Mg6Hg4SeSTe8 (space group Pm)
functional: DFT (PBEsol)
mean atomic volume: 32.0 Å³/atom